ZrNb5C5(0 1 0) slab [C2/m, no. 12] by r2SCAN (remark: on (010), next to Nb) -> r2SCAN activation energy for dissociation of adsorbed NH3 1.08 eV, activation barrier E_a for dissociative adsorption of NH3(g) calculated with the r2SCAN functional 0.11 eV, dissociative chemisorption energy of NH3 with fragments on neighbouring sites at the r²SCAN level -1.62 eV, TS energy for NH3 bond scission calculated with the r2SCAN meta-GGA 0.114 eV
GaS [P-6m2, no. 187], N-for-S substitution (NS), Wyckoff position 2i (2/3, 1/3, 0.15), at the chemical potential limit that most favours the defect by r2SCAN+rVV10 with HSE06 band edges -> defect formation energy of the 0 charge state for E_F at the valence band edge 2.09 eV, defect formation energy of the -1 charge state for E_F at the valence band edge 2.67 eV
LaMg2Ga [Cmcm, no. 63] by r2SCAN -> color coordinate L* 84, colour parameter a* 0.00, CIELAB b* -1, chroma in the CIE L*a*b* colour space 1
Ag2TiF6 [P-31m] by r2SCAN (remark: elastically unstable) -> C11 69.8 GPa, C12 56.1 GPa, C13 63.7 GPa, C33 84.1 GPa, C44 10.2 GPa, C15 11.7 GPa
TiTe2 [R-3m] by r2SCAN+rVV10 -> average QTAIM atomic volume of Ti 10.9 Å^3, average QTAIM atomic volume of Te 36.9 Å^3
cubic perovskite KNbO3, +0.5% axial strain in the [001] direction by PBEsol -> onset energy of strong light absorption (abs. coeff. 10/μm) 2.398 eV, reflectance R at λ = 589 nm 24.32 %, refractive index at a wavelength of 589 nm 2.945, absorption index k at 589 nm 0.029, refractive index at a wavelength of 193 nm 1.777 [lab value: unstrained KNbO3 (Amm2): refractive index 2.3]
InGa3P2Sb2 [P-4m2] by HSE06 -> enthalpy of formation -0.3 eV per atom
CuZn3W4O16 [P2, no. 3] by r2SCAN (remark: elastically unstable) -> mass per unit volume 7.91 g/cm³
Ca2NiRuGe2 [P-4m2, no. 115] by r2SCAN -> atomic volume 20 Å³ per atom
Am2AlH7 [C2/c, no. 15] by r2SCAN -> mean net atomic charge of Am from Bader analysis 1.39 e, mean net atomic charge of Al from Bader analysis 2.32 e, mean net atomic charge of H from Bader analysis -0.73 e
ZrTaAu8 [Cmmm, no. 65] by PET-OMAD-S (machine-learned potential) -> frequency of the lowest Γ-point optical mode (negative values denote imaginary frequencies) 61.96 cm-1
MoNi4 [I4/m], (101) surface, 11.9 Å film by PBEsol -> electron work function 4.8 eV
pyroxene-type FeGeO3 by r2SCAN+U -> ΔE to next VB (same spin) 0.18 eV
YLi5F8 [I-4m2, no. 119] by HSE06 (remark: doubtful: two programs disagree under PBEsol) -> calculated minimum direct energy gap 10.19 eV
Cs2Pb2Si2O7 [P-3m1, no. 164] by HSE06 -> calculated E_g (direct) 4.50 eV, calculated band gap with SOC 4.37 eV, calculated E_g^dir (with SOC) 4.42 eV
La2MgS4 [Pnma, no. 62] by r2SCAN+rVV10 -> C11 61.9 GPa, C12 47.2 GPa, C13 43.5 GPa, C22 90.8 GPa, C23 49.7 GPa, C33 94.9 GPa
Ga7AlSb4As4 [P-42m, no. 111] by r2SCAN+rVV10 -> shear elastic modulus 40 GPa, E-modulus 98 GPa
Bi14PdBr16(1 -1 0) slab [P-1, no. 2] by r2SCAN+rVV10 -> γ_surf 0.2 J/m2
Y4PdCu2Zn(11-20) slab [R-3m, no. 166], 12.2 Å thin film by r2SCAN+rVV10 -> DOS near E_F (about ±0.2 eV) 0.728 states/eV per atom
GaAl2P3(10-10) slab [P31m, no. 157], 5.8 Å thin film by HSEsol -> calculated minimum direct energy gap 2.155 eV
Re (0001)/M′-fergusonite-structured YTaO4 (010) interface by r2SCAN+rVV10 with HSE06 band edges -> E_c − E_F at the interface 1.13 eV
CaCu2In [Fm-3m, no. 225] by r2SCAN -> atomic volume 18 Å³ per atom
Ba3Ag2In4 [C2/m] by r2SCAN -> ε_2 at 0.5 eV excluding the intraband (Drude) term 59, ε_2 at 0.75 eV excluding the intraband (Drude) term 48, ε_2 at 1 eV excluding the intraband (Drude) term 33, ε_2 at 1.25 eV excluding the intraband (Drude) term 27, ε_2 at 1.5 eV excluding the intraband (Drude) term 21, ε_2 at 2 eV excluding the intraband (Drude) term 14
amorphous aluminum-silicon-oxygen (25 at.% Al, 12.5 at.% Si and 62.5 at.% O), F interstitial (F_{i}), mean across sites by r2SCAN (remark: the same calculation in HSE06 failed its lab check; a learned potential made the glass) -> ε(-/0) − E_v 0.38 eV
CaSi3 [I4/mmm] by r2SCAN -> ħω_max 52 meV
HgZn2Be7Te10(1 0 1) slab [C2, no. 5] by r2SCAN+rVV10 -> surface ionization energy 5.4 eV
SrLaPt2P2 [P63/mmc, no. 194] by r2SCAN -> shortest Pt–P bond length 2.41 Å, shortest La–P bond length 3.16 Å, shortest Sr–Pt bond length 3.26 Å
BaS (100)/CuInO2 (01-12) heterointerface by r2SCAN+rVV10 with HSE06 band edges -> valence band discontinuity ΔE_v (positive if higher in BaS) -0.370 eV, conduction band discontinuity ΔE_c (positive if higher in BaS) 1.01 eV
trigonal Si3N4 (10-10)/Sb2Te3 (0001) heterointerface by r2SCAN+rVV10 with HSE06 band edges -> valence band discontinuity ΔE_v (positive if higher in Si3N4) -1.91 eV, conduction band discontinuity ΔE_c (positive if higher in Si3N4) 4.02 eV
Sr4AlRuO8 [Cmmm, no. 65] by HSE06 -> calculated E_g (direct) 2.64 eV
Mn3Sb4(N2H4)2(OH)2S8 [P-1] by r2SCAN+rVV10 -> C45 3.2 GPa, C46 -2.8 GPa, C56 -1.3 GPa
Al2CS [I-42d, no. 122], Al vacancy defect (VAl) by r2SCAN with HSE06 band edges (remark: further charges may be stable) -> ε(2+/3+) − E_v 0.43 eV, E_c − ε(2+/3+) 2.10 eV, ε(+/2+) − E_v 1.01 eV, E_c − ε(+/2+) 1.52 eV, ε(-/+) − E_v 1.20 eV, E_c − ε(-/+) 1.33 eV